Calculations on Ba2SiN2 [Cmce] with r²SCAN + spin-orbit coupling (remark: The undoped crystal's own electrons and holes change the coefficient by 10 μV/K or more up to 10²⁰ per cm³ at 300 K, up to 10²⁰ at 600 K and up to 10²¹ at 900 K, and the second set's often at heavier doping and lower temperature too. Those values, of which some even have their sign reversed, hang on the overlap, and on giving electrons and holes the same relaxation time. r2SCAN can close a real gap) yield an intrinsic S at T = 300 K (DOS scattering model) of 7 μV K⁻¹, an intrinsic S at T = 600 K (DOS scattering model) of 23 μV K⁻¹ and an intrinsic S at T = 900 K (DOS scattering model) of 15 μV K⁻¹.